Calculated properties

Within DFT (PBE), Rh$_{2}$VAl in Fm-3m is found to have a conventional cell volume of 222.1 Å³ and a number of formula units Z of 4.
Ba4Ti11O26 in P1 was studied in r2SCAN+U, where its conventional cell volume equals 536.7 Å³, its number of atoms in the cell equals 41 and its volume per atom equals 13.09 Å³.
Nb$_{3}$Co$_{5}$B$_{2}$ in P4/mbm was studied in DFT (r2SCAN), where its conventional cell volume (Z = 2) equals 231.6 Å³ and its volume per atom equals 11.58 Å³.
Within PET-OMat-S (machine-learned potential), MnFe$_{2}$MgN in P4/mmm is found to have a conventional cell volume (5 atoms) of 55.87 Å³ and a volume per atom of 11.17 Å³.
TiTa$_{2}$Si$_{2}$ in P4/mbm was studied in DFT (PBEsol), where its conventional cell volume (Z = 2) equals 151.8 Å³.
GeSbSe$_{3}$ in R-3 was studied in PBEsol+D3(BJ), where its conventional cell volume (hexagonal axes) equals 729.2 Å³ and its number of atoms in the cell equals 30.
Within DFT (r2SCAN), CaMn$_{2}$Ga$_{2}$ in C2/m is found to have a conventional cell volume (10 atoms) of 191.8 Å³.
Within DFT (LDA), ordered HgS$_{0.5}$Se$_{0.5}$ in P3m1 is found to have a conventional cell volume (4 atoms) of 105.7 Å³ and a volume per atom of 26.43 Å³.
Within PET-OMat-S (machine-learned potential), ThPb in Pm-3m is found to have a conventional cell volume (2 atoms) of 61.30 Å³ and a volume per atom of 30.65 Å³.
Within PBE+D3(BJ), 1T-HfSe2 in P-3m1 is found to have a conventional cell volume (Z = 1) of 72.85 Å³.
SrScPt in P4/nmm was studied in DFT (r2SCAN), where its conventional cell volume (Z = 2) equals 162.7 Å³ and its volume per atom equals 27.12 Å³.
Within hybrid DFT (HSE06), Tl$_{3}$InO$_{6}$ in R-3 is found to have a conventional cell volume (hexagonal axes, Z = 6) of 855.0 Å³ and a volume per atom of 14.25 Å³.
Within DFT (r2SCAN), Zn$_{2}$GaO$_{2}$N in Cmc2$_{1}$ is found to have a conventional cell volume of 280.8 Å³ and a number of atoms in the cell of 24.
Within DFT (r2SCAN), Ti$_{2}$CrCN$_{2}$ in Fmm2 is found to have a conventional cell volume of 227.0 Å³, a number of atoms in the cell of 24 and a volume per atom of 9.459 Å³.
Ta$_{3}$ZrW$_{2}$C$_{3}$ in P3m1 was studied in BEEF-vdW, where its conventional cell volume (Z = 1) equals 125.0 Å³ and its volume per atom equals 13.89 Å³.
Within PET-OMat-S (machine-learned potential), Mo$_{2}$RhCu$_{5}$ in Amm2 is found to have a conventional cell volume (16 atoms) of 211.6 Å³ and a volume per atom of 13.23 Å³.
Ru3RhCo6 in P3m1 was studied in DFT (r2SCAN) (remark: doubtful), where its conventional cell volume equals 120.4 Å³ and its number of formula units Z equals 1.
Within SevenNet-l3i5 (machine-learned potential), MgRhCuZn in Pmmm is found to have a conventional cell volume of 57.44 Å³ and a number of formula units Z of 1.
Within hybrid DFT (HSE06), InAlB2SbP3 in Pmm2 is found to have a conventional cell volume of 147.5 Å³, a number of atoms in the cell of 8 and a volume per atom of 18.44 Å³.
Within r2SCAN+D3(BJ), AlGa3P4 in P-43m is found to have a conventional cell volume of 162.5 Å³ and a number of formula units Z of 1.
Al$_{2}$NP in R3m was studied in r2SCAN+D3(BJ), where its conventional cell volume (hexagonal axes) equals 178.1 Å³, its number of formula units Z equals 3 and its volume per atom equals 14.84 Å³.
Within DFT (LDA), TiTe2 in C2/m is found to have a conventional cell volume of 152.3 Å³ and a number of atoms in the cell of 6.
TiTa$_{6}$Ru$_{2}$ in C2/m was studied in DFT (r2SCAN), where its conventional cell volume equals 300.8 Å³, its number of formula units Z equals 2 and its volume per atom equals 16.71 Å³.
Within PET-MAD-S 1.6 (machine-learned potential), titanium diselenide in C2/m is found to have a conventional cell volume (24 atoms) of 607.3 Å³.